Simulation summary

When ordered Nb0.5Ta0.5Mo2 (No. 156) is calculated with DFT-r2SCAN, the unit-cell volume is 97.87 Å³ and the number of atoms in the cell is 6.

We ran DFT-HSE06 on Ta3TiSi2 (No. 42) and found that its unit-cell volume is 379.1 Å³, its number of formula units Z is 4 and its volume per atom is 15.80 Å³.

We ran DFT-PBEsol on LaH3 (Fm-3m) and found that its unit-cell volume is 166.1 Å³, its number of formula units Z is 4 and its volume per atom is 10.38 Å³.

When K2NiF4-type ZrSr2O4 is calculated with DFT-r2SCAN, the unit-cell volume (Z = 2) is 216.4 Å³ and the volume per atom is 15.46 Å³.

When Mg2CaSb2 (No. 164) is calculated with DFT-PBEsol, the unit-cell volume (5 atoms) is 139.3 Å³.

When Nb4TaP5 (No. 187) is calculated with DFT-PBEsol, the unit-cell volume is 155.6 Å³ and the number of formula units Z is 1.

When CoF2 (P42/mnm) is calculated with r2SCAN+rVV10, the unit-cell volume (Z = 2) is 68.50 Å³ and the volume per atom is 11.42 Å³.

When AlNO4 (I-4) is calculated with PBE+D3, the unit-cell volume (Z = 2) is 132.3 Å³ and the volume per atom is 11.02 Å³.